## BeCdSn₂As₄ (I4̄2m, #121), positive charge carriers (holes)
r2SCAN with spin–orbit coupling results
remark: The undoped crystal's own electrons and holes change the coefficient by 10 μV/K or more up to 10¹⁹ per cm³ at 600 K and up to 10²⁰ at 900 K, and the second set's often at heavier doping and lower temperature too. Those values, of which some even have their sign reversed, hang on the gap, and on giving electrons and holes the same relaxation time. r2SCAN usually makes a gap too narrow. HSE06 gives these bands a gap of 0.60 eV
S (300 K, doping 1e+18 cm⁻³): 394 μV K⁻¹
S (300 K, doping 1e+19 cm⁻³): 234 μV K⁻¹
S (300 K, doping 1e+20 cm⁻³): 110 μV K⁻¹
S (300 K, doping 1e+21 cm⁻³): 42 μV K⁻¹